Computed values

## Rb<sub>2</sub>FCl (P4/mbm)
GGA-PBE results
unit cell volume (8 atoms): 232.0 Å³

## Cu-Al compound Cu<sub>2</sub>Al<sub>3</sub> (P-3m1)
GGA-PBEsol results
cell volume V (Z = 1): 72.60 Å³

## Nb-Mo compound NbMo<sub>6</sub> (R-3m)
GGA-PBEsol results
volume of the conventional unit cell (hexagonal axes): 326.7 Å³
number of formula units Z: 3

## Ir-Ni compound IrNi<sub>5</sub> (P-62m)
r²SCAN results
unit cell volume: 67.62 Å³
number of atoms in the cell: 6

## Ca-Rh-Ga compound CaRh<sub>2</sub>Ga (P6<sub>3</sub>/mmc)
r²SCAN results
unit cell volume: 416.4 Å³
number of atoms in the cell: 24

## MgGeO<sub>3</sub> (magnesium metagermanate) (C2/m)
GGA-PBEsol results
volume of the unit cell: 217.6 Å³
number of formula units Z: 4

## Hf-Ru-Rh-Ga compound HfRuRhGa (F-43m)
HISS results
volume of the unit cell: 238.9 Å³
number of formula units Z: 4

## scandium platinum sulfide Sc<sub>6</sub>PtS<sub>2</sub> (P-62m)
PET-OMAD-S (machine-learned potential) results
cell volume V: 165.8 Å³
number of atoms in the cell: 9
volume per atom: 18.42 Å³